crystal, symmetry, system, functional, "volume-normalized absorption cross-section of a small spherical particle in water, averaged over λ = 400–700 nm [μm² per μm³]", "volume-normalized absorption cross-section of a small spherical particle in water, averaged over λ = 700–1350 nm [μm² per μm³]", mean interband contribution to Im ε between 800 and 2500 nm
SrNd3Te4, Pm-3m, "wavelength: 633, thickness: 10", DFT-PBEsol, 10.3, 25.6, 2.9